{"compound": "zinc-blende ZnSe", "space_group": "F-43m", "system": "temperature: 300, grain: 20", "method": "Boltzmann equation in the hybrid HSE06", "orientationally averaged κ_ph at T = 300 K from the BTE with HSE06 force constants [W/m·K]": 19.24, "lowest principal lattice thermal conductivity (LTC) at 300 K from an HSE06 phonon BTE calculation [W/m·K]": 19.24, "κ_L anisotropy (max/min) at 300 K from the HSE06 phonon BTE": 1.00, "average phonon linewidth-to-frequency ratio at 300 K from the Boltzmann transport equation with HSE06 [%]": 0.92, "relative weight of the Wigner coherence term in κ_lat at 300 K (BTE with the HSE06 hybrid functional) [%]": 0.90, "average lattice thermal conductivity at 300 K for a grain size of 20 nm (HSE06) [W/m·K]": 4.3, "measured": "thermal conductivity 19 W/(m K) (sphalerite)"}